Simulation summary

- trigonal Nb6C3P2Cl2 (P-3m1): r2SCAN+rVV10 largest principal plasma frequency 4.81 eV, largest minus smallest principal plasma frequency 3.92 eV
- trigonal YThCCl2 (P3m1): r2SCAN+rVV10 largest principal plasma frequency 3.31 eV, average in-plane plasma frequency 3.31 eV
- hexagonal Hf2BCl2 (P6_3/mmc): r2SCAN+rVV10 largest principal plasma frequency 3.57 eV, largest minus smallest principal plasma frequency 3.04 eV
- Lu5Pd2Bi (I4/mcm): r2SCAN+rVV10 largest principal plasma frequency 2.32 eV, largest minus smallest principal plasma frequency 0.25 eV